DFT-PBEsol gives ScInGa2B4N8 [C2] a unit cell volume of 280.9 Å³, a number of formula units Z of 2 and a volume per atom of 8.778 Å³.

DFT-PBEsol gives Mg2ZnO3 [I4/mmm] a unit-cell volume of 113.8 Å³ and a number of atoms in the cell of 12.

PET-OMAD-S (machine-learned potential) gives Al6P5N [P31m] a cell volume (12 atoms) of 219.7 Å³ and a volume per atom of 18.31 Å³.

LAK gives 2H delafossite AgAlO2 a unit cell volume of 91.03 Å³ and a number of atoms in the cell of 8.

DFT-r2SCAN gives Hg4ZnS3Se2 [R3m] a unit cell volume (hexagonal axes, 30 atoms) of 780.2 Å³ and a volume per atom of 26.01 Å³.

MACE-MPA-0+D3(BJ) (machine-learned potential) gives Hf2TeSeH2I2 [Pm] a volume of the conventional unit cell (Z = 1) of 172.2 Å³ and a volume per atom of 21.52 Å³.

DFT-PBEsol gives MoRu3 [Pmm2] a unit cell volume of 55.18 Å³ and a number of atoms in the cell of 4.

DFT-r2SCAN predicts that TlPtBiO6 [P312] has a cell volume V (Z = 1) of 119.2 Å³.